When hexagonal close-packed ruthenium metal (at 9 GPa) is calculated with GFN1-xTB (tight binding), the lowest zone-centre optic mode frequency (negative when imaginary) is 171.5 cm-1.
When rhombohedral silver sulfoiodide (R3, No. 146) is calculated with r2SCAN+rVV10, the net magnetic moment μ is 0.00 Bohr magnetons per atom.
We ran MACE-MPA-0 (machine-learned potential) on the (11-20) facet of trigonal CdCuS₂ (P3m1, No. 156) (film 7.6 angstroms in thickness) and found that its surface energy γ is 0.24 J/m2.
When rhombohedral Mn₂O₆RuTi (R3, No. 146) is calculated with r²SCAN, the formation energy is -2.15 eV atom⁻¹.
When tetragonal Br₂Cl₄Cs₂Sn (I4/mmm, No. 139) is calculated with PET-OMat-S (machine-learned potential), the bulk modulus is 8 GPa.
We ran CHGNet 0.3.0 (machine-learned potential) on B2 MgY (uniaxially strained by +1.6% along [110]) (remark: without LO-TO splitting) and found that its highest Γ-point phonon frequency is 167 cm-1.
When tetragonal P₄PdS₅ (P4₂/mnm, No. 136) is calculated with r2SCAN+rVV10 (remark: without LO-TO splitting), the highest Γ-point phonon frequency is 500 cm-1.
We ran r²SCAN on Cs4Na3Ac7O14 (R-3m) and found that its atomic volume is 20.5 Å^3/atom.